Calculated properties

WC-type MoN (space group P6̄m2), [11̄00]–[112̄0] shear strain: +0.75% by DFT-HSE06 → lowest optical phonon at the zone centre (negative if imaginary) 515.4 cm⁻¹
Au₂Br₆Te (space group R3̄) by vdW-DF-cx → lowest optical phonon at the zone centre (negative if imaginary) 28.30 cm⁻¹
Hf₂MoSi₂Zr (space group Fmm2) by PET-OMAD-S (machine-learned potential) → lowest optical phonon at the zone centre (negative if imaginary) 104.6 cm⁻¹
AgRbLi2Te2 (space group P4mm) by MACE-MPA-0 (machine-learned potential) → lowest optical phonon at the zone centre (negative if imaginary) 40.54 cm⁻¹
MgNb₂O₅ (space group Cmcm), in the MgTi₂O₅ lattice by DFT-PBEsol → lowest optical phonon at the zone centre (negative if imaginary) -292.3 cm⁻¹
GeNaSb (space group P3m1) by DFT-PBEsol → lowest optical phonon at the zone centre (negative if imaginary) 82.49 cm⁻¹
RbGaIn2Cl6 (space group R3) by DFT-HSE06 → lowest optical phonon at the zone centre (negative if imaginary) 20.30 cm⁻¹
Ag₂Br₃IK₆ (space group C2) by DFT-r2SCAN → lowest optical phonon at the zone centre (negative if imaginary) 31.48 cm⁻¹
BeHgCdTe3 (space group Imm2), on the lattice of BeHgZnTe3 by MACE-MPA-0 (machine-learned potential) → lowest optical phonon at the zone centre (negative if imaginary) 18.87 cm⁻¹
Cu₆PtZn (space group P4/mmm) by MACE-MPA-0 (machine-learned potential) → lowest optical phonon at the zone centre (negative if imaginary) 88.56 cm⁻¹
Hf₂Si (space group I4/mcm), biaxially strained by +1.2% in the (001) plane by DFT-HSE06 → lowest optical phonon at the zone centre (negative if imaginary) 102.8 cm⁻¹
MoP (space group P6̄m2), biaxially strained by -1.5% in the (112̄0) plane by HSE03 → lowest optical phonon at the zone centre (negative if imaginary) 431.7 cm⁻¹
MgPb₃S₅Sn (space group R3m) by MACE-MPA-0 (machine-learned potential) → lowest optical phonon at the zone centre (negative if imaginary) 27.27 cm⁻¹
InSSc₂ (space group P6₃/mmc) by DFT-PBEsol → lowest optical phonon at the zone centre (negative if imaginary) 61.93 cm⁻¹
CaCl₄CsRb (space group I4mm), biaxially strained by +1.2% in the (001) plane by DFT-r2SCAN → lowest optical phonon at the zone centre (negative if imaginary) 17.12 cm⁻¹, mean electronic relative permittivity 2.391, long-wavelength refractive index (mean over directions) 1.546, birefringence (extraordinary less ordinary index) 0.003
CrMnAl (space group I4mm) by MACE-MPA-0 (machine-learned potential) → lowest optical phonon at the zone centre (negative if imaginary) 193.7 cm⁻¹